Calculated properties

We ran DFT-PBEsol on Lu2InBiO6 [R3] and found that its εs is 21.4.